First-principles data

Q: What does HISS+SOC give for WMo2S2Se4 [Cm] (+1.2% uniaxial strain along [010])?
A: The calculated energy gap is 1.4 eV.

Task: estimate the r²SCAN+rVV10 with HSE06 band edges result for a vacancy on the Ge sublattice in GeS [#11] (growth conditions giving the lowest defect formation energy) (remark: The perfect crystal gains by a distortion that a defect or a carrier set off in another calculation, so it is probably unstable at 0 K, and these numbers are for the undistorted form).
Answer: ΔHf (EF = E_VBM + Eg/2) 0.23 eV

Task: estimate the r²SCAN+D3(BJ) result for C8H6S2 [#14] (uniaxial [001] strain of +1.5%, laterally clamped) (remark: doubtful).
Answer: electron effective mass m* 2.96 m0

Task: estimate the DFT (r2SCAN) result for Rh2Ni5Cr2 [#12].
Answer: C44 139 GPa, C55 141 GPa, C66 140 GPa, C15 7.1 GPa, C25 -4.9 GPa and C35 6.2 GPa

Task: estimate the DFT (PBEsol) result for Sn2Cd2STe3 [#123].
Answer: D(E) averaged from about 0.2 eV below to about 0.2 eV above EF 0.230 states/eV per atom, shear modulus (VRH average) 22.91 GPa, isotropic Young's modulus in the Voigt–Reuss–Hill (VRH) scheme 60.35 GPa, elastic stiffness constant C11 92.64 GPa, elastic stiffness constant C12 54.18 GPa and elastic stiffness constant C13 24.88 GPa

Q: What does r²SCAN+rVV10 give for BaLaCuTe3 [Pnma] (remark: without LO-TO splitting)?
A: The highest phonon wavenumber at q = 0 (without LO–TO splitting) is 162 cm-1.

Task: estimate the MS2 result for orthorhombic W3Al2O12.
Answer: elastic stiffness constant C33 133 GPa, elastic stiffness constant C44 52.2 GPa and elastic stiffness constant C66 33.1 GPa

Q: What does DFT (r2SCAN) give for TlAlPAs [Cm]?
A: The volume is 25 Å^3/atom.

Task: estimate the DFT (r2SCAN) result for Ag6ClF7 [#146].
Answer: K0 56 GPa

Q: What does DFT (r2SCAN) give for Ta2Ge [#62]?
A: The density is 14.27 g cm⁻³, the E_compound − E_competing phases is 6 meV atom⁻¹, the energy of cohesion is 6.98 eV per atom and the N(EF) is 0.33 per eV per atom.

Task: estimate the r²SCAN+rVV10 result for La2AgGaSe5 [Cmc21].
Answer: electron effective mass m* 0.42 m0

Task: estimate the DFT (r2SCAN) result for NaH2PO4·H2O [#33].
Answer: ωLO,max 3655 cm-1